DFT results

Ti₃Se₇ (P1̄), element: Mg by r²SCAN+rVV10 => average binding energy Eb of Mg inserted into the lattice voids 3.83 eV, average Mg intercalation voltage 1.91 V, volumetric strain ΔV/V0 due to filling with Mg 4.7 %, decomposition energy after filling with magnesium (negative if stable) 58 meV atom⁻¹